Simulation summary

| formula | space group | system | method | remark | net magnetic moment μ [μB per atom] | measured |
|---|---|---|---|---|---|---|
| Sr2W2N5 (strontium tungsten nitride) | Ima2, No. 46 | - | r²SCAN | - | 0.00 | - |
| Fe5PtPdNi | Amm2 | +1% biaxial strain in the (001) plane, other dimensions held | GGA-PBEsol | - | 1.84 | - |
| HfInBiSe (hafnium indium bismuth selenide) | P1, No. 1 | - | r2SCAN+rVV10 | - | 0.00 | - |
| tetragonal potassium manganese fluoride | I4/mcm, No. 140 | uniaxial strain ∥ [001]: -1.5% | HSE | not the ground state | 1.00 | - |
| Fe2Co4AlSi (iron cobalt aluminum silicide) | R-3m, No. 166 | - | r²SCAN | - | 1.38 | Co2FeAl0.5Si0.5 (alloy, Heusler, Fm-3m): saturation moment per atom 1.38 μB (epitaxial film, low temperature, SQUID magnetometry) |
| Zr2V6Sb9 (zirconium vanadium antimonide) | P4/nmm, No. 129 | - | r²SCAN | - | 0.00 | - |
| In2TeSe5 | P-3m1, No. 164 | - | r2SCAN+rVV10 | - | 0.00 | - |
| Y4Ge | P21/c | - | r²SCAN | the magnetic order is undecided | 0.36 | - |
| Co-Ir-Ni compound Co5IrNi3 | P31m, No. 157 | - | TASK | - | 1.38 | - |
| BiGa2Ge4SbTe12 | P1, No. 1 | - | r2SCAN+rVV10 | - | 0.00 | - |
| Ta-Ni compound TaNi7 | P-6m2, No. 187 | - | r²SCAN | - | 0.00 | - |
| Ru2WO6 (ruthenium tungsten oxide) | P321, No. 150 | - | r2SCAN+U | - | 0.22 | - |
| spinel cadmium aluminate | - | - | r²SCAN | - | 0.00 | - |
| Zr-Pd-Ga compound Zr4PdGa | P4/mcc, No. 124 | - | r²SCAN | - | 0.00 | - |
| Si2BP | Cc, No. 9 | - | r2SCAN+rVV10 | - | 0.00 | - |
| Cu3B7O13Br | F-43c, No. 219 | - | r2SCAN+U | - | 0.00 | - |
| Mg4MnPd5 | P4/mmm | (110) surface, 6.4 Å film | r2SCAN+rVV10 | not the ground state | 0.44 | - |
| MgAl2GeO6 | P2_1/c, No. 14 | - | r²SCAN | - | 0.00 | - |
| ScFe4Si2 (scandium iron silicide) | Pnnm, No. 58 | - | r²SCAN | - | 0.00 | - |
| C14 W2Co3Si | - | - | r²SCAN | the magnetic order is undecided | 0.13 | - |
| Ir2AsO5 | Pnma | - | r2SCAN+rVV10 | - | 0.00 | - |
| cesium magnesium iodide | P6_3/mmc, No. 194 | - | r2SCAN+rVV10 | - | 0.00 | - |
| Ti-Nb compound TiNb3 | P2/m, No. 10 | - | r²SCAN | - | 0.00 | - |
| Co-Al compound CoAl3 | C2/m, No. 12 | - | r²SCAN | - | 0.00 | - |
| BaSrDySbO6 | F-43m, No. 216 | - | r²SCAN | 4f moments left out | 0.00 | - |
| La3Tl | Pm-3m | - | r²SCAN | the magnetic order is undecided | 0.27 | - |
| Rh-Cu compound RhCu2 | Cm, No. 8 | - | r²SCAN | - | 0.00 | - |
| K7N12Cl | R-3, No. 148 | - | r²SCAN | - | 0.30 | - |
| LiSrYS3 (lithium strontium yttrium sulfide) | C2/m, No. 12 | - | r²SCAN | - | 0.00 | - |
| SbTe3 | R-3m, No. 166 | - | r2SCAN+rVV10 | - | 0.00 | - |
| GdMoC2 (gadolinium molybdenum carbide) | Pnma, No. 62 | - | r²SCAN | - | 0.00 | - |
| Na2Ru(OH)6 | P-3, No. 147 | - | r2SCAN+rVV10 | - | 0.00 | - |